Computed values

At the DFT-r2SCAN level, tetragonal CuAl$_3$P$_2$Se$_2$ (space group P$\bar{4}$m2) shows a net magnetic moment of 0.00 μB per formula unit. According to DFT-r2SCAN, Sr2ZnScO5 (space group Cmc21) has a net magnetic moment of 1.00 μB per formula unit. At the DFT-PBE level, orthorhombic BaSrZrRuO$_6$ (space group Pmmm) (remark: doubtful; another spin order may be lower) shows a net magnetic moment of 1.98 μB per formula unit. According to r²SCAN+D4, trigonal Si$_2$IBr (space group P3m1) has a net magnetic moment of 0.00 μB per formula unit. At the PBE+D3(BJ) level, orthorhombic Fe$_4$SeTe$_3$ (space group Amm2) (remark: another spin order may be lower) shows a net magnetic moment of 7.71 μB per formula unit. According to r²SCAN+rVV10, tetragonal Be$_3$PtTe$_4$ (space group P4$_2$/mmc) has a net magnetic moment of 0.00 μB per formula unit. According to DFT (LDA), monoclinic Pt$_{15}$AgB$_{16}$ (space group Cm) has a net magnetic moment of 0.00 μB per formula unit. At the DFT-r2SCAN level, monoclinic yttrium(III) phosphate (YPO$_4$) (space group P2$_1$/c) shows a net magnetic moment of 0.00 μB per formula unit. At the PBEsol+SOC level, cubic MnCo$_2$Ge (space group Fm$\bar{3}$m) shows a net magnetic moment of 5.00 μB per formula unit. At the DFT-PBE level, tetragonal TiNb$_2$MoCo$_8$ (space group P$\bar{4}$m2) (remark: another spin order may be lower) shows a net magnetic moment of 4.00 μB per formula unit. According to HISS, rhombohedral NiGeO$_3$ (space group R$\bar{3}$) (remark: other calculations of this phase find no net moment) has a net magnetic moment of 2.0 μB per formula unit. At the DFT-r2SCAN level, orthorhombic Ba$_2$ZnAlF$_9$ (space group Pnma) shows a net magnetic moment of 0.00 μB per formula unit. At the DFT (LDA) level, orthorhombic MnFe$_2$Pd$_4$Ni$_5$ (space group Pmm2) (remark: another spin order may be lower) shows a net magnetic moment of 13.70 μB per formula unit. At the EV93 level, rhombohedral Mn$_{12}$Si$_5$ (space group R32) (remark: another spin order may be lower) shows a net magnetic moment of 30.86 μB per formula unit. According to DFT (LDA), LiFeS2 (space group P-3m1) (remark: another spin order may be lower) has a net magnetic moment of 0.96 μB per formula unit. According to DFT-r2SCAN, LiNbO3-type magnesium metastannate has a net magnetic moment of 0.00 μB per formula unit. According to HISS, La3FeAu (space group C2/m) (remark: other calculations of this phase find no net moment) has a net magnetic moment of 2.27 μB per formula unit. According to BEEF-vdW, CsCrVCl6 (space group P312) has a net magnetic moment of 6.00 μB per formula unit. According to DFT-HSE06, Sc(C2H3O3N2)(OH)F (space group Cc) has a net magnetic moment of 0.00 μB per formula unit. According to r²SCAN+U, monoclinic Ba$_2$AcMoO$_6$ (space group P2$_1$/c) has a net magnetic moment of 1.0 μB per formula unit. At the DFT-PBEsol level, orthorhombic Fe$_{14}$AlGe (space group Cmmm) shows a net magnetic moment of 28.02 μB per formula unit. According to TASK, Ti4MnSe8 (space group R-3m) (remark: other calculations of this phase find no net moment) has a net magnetic moment of 6.95 μB per formula unit. At the DFT-PBE level, hexagonal Na3Bi (space group P63/mmc) shows a net magnetic moment of 0.00 μB per formula unit. At the DFT-r2SCAN level, tetragonal ZrAu (space group P4/mmm) shows a net magnetic moment of 0.00 μB per formula unit. At the DFT-r2SCAN level, monoclinic Ga$_4$Ti$_5$O$_{16}$ (space group C2/m) shows a net magnetic moment of 0.00 μB per formula unit. According to WC, cubic Ni$_3$Ga (space group Pm$\bar{3}$m) has a net magnetic moment of 0.76 μB per formula unit. At the DFT-r2SCAN level, hexagonal Na$_2$SnTaN$_3$ (space group P6$_3$mc) shows a net magnetic moment of 0.00 μB per formula unit. According to r²SCAN+rVV10, orthorhombic AlCrO$_4$F (space group Pnnm) has a net magnetic moment of 0.00 μB per formula unit. At the DFT-r2SCAN level, monoclinic Ti$_9$Ni$_7$Ge$_8$ (space group Pm) (remark: the magnetic order is undecided) shows a net magnetic moment of 0.00 μB per formula unit. At the DFT-r2SCAN level, orthorhombic LuWN$_2$ (space group Pnma) shows a net magnetic moment of 0.00 μB per formula unit. At the DFT-HSE06 level, monoclinic UV$_2$O$_6$ (space group C2/m) (remark: another spin order may be lower) shows a net magnetic moment of 4.00 μB per formula unit. According to r²SCAN+rVV10, trigonal NiCo$_3$S$_4$ (space group P$\bar{3}$m1) has a net magnetic moment of 1.90 μB per formula unit.